{"formula": "CoSnO3", "sg": "R-3", "xc": "rigid-ion Morse (force field)", "unit cell volume (hexagonal axes, Z = 6) [Å³]": 344.7}
{"formula": "CoAg", "sg": "Fdd2, #43", "xc": "MACE-MPA-0 (machine-learned potential)", "unit cell volume (32 atoms) [Å³]": 467.8, "volume per atom [Å³]": 14.62}
{"formula": "Ca2Sc2AlSe6", "sg": "C2/m", "xc": "DFT-r2SCAN", "unit cell volume [Å³]": 531.3, "number of atoms in the cell": 22}
{"formula": "ordered TiGe0.5Si1.5", "sg": "C2, #5", "xc": "DFT-PBE", "unit cell volume (12 atoms) [Å³]": 175.9, "volume per atom [Å³]": 14.66}
{"formula": "PtPdSi2", "sg": "Pmn21", "xc": "SevenNet-0 (machine-learned potential)", "unit cell volume [Å³]": 121.9, "number of formula units Z": 2}
{"formula": "Hf4Mo", "sg": "I4/m, #87", "xc": "DFT-PBEsol", "unit cell volume (10 atoms) [Å³]": 201.0, "volume per atom [Å³]": 20.10}
{"formula": "CuGaTeS", "sg": "Cc, #9", "xc": "DFT-r2SCAN", "unit cell volume (Z = 4) [Å³]": 361.8, "volume per atom [Å³]": 22.61}
{"formula": "KCuTe", "sg": "P4/nmm, #129", "xc": "r2SCAN+rVV10", "unit cell volume (6 atoms) [Å³]": 158.8}
{"formula": "Sc3PbC", "sg": "Pm-3m, #221", "xc": "r2SCAN+rVV10", "unit cell volume (Z = 1) [Å³]": 93.15, "volume per atom [Å³]": 18.63}
{"formula": "SrHgO2", "sg": "P6_3/mcm, #193", "xc": "DFT-r2SCAN", "unit cell volume (24 atoms) [Å³]": 443.8}
{"formula": "Hg7In32IrSe24", "sg": "P1", "xc": "r2SCAN+rVV10", "unit cell volume (Z = 1) [Å³]": 1809}
{"formula": "Al3Ta3N8", "sg": "P-6, #174", "xc": "CHGNet 0.3.0 (machine-learned potential)", "unit cell volume [Å³]": 199.0, "number of formula units Z": 1}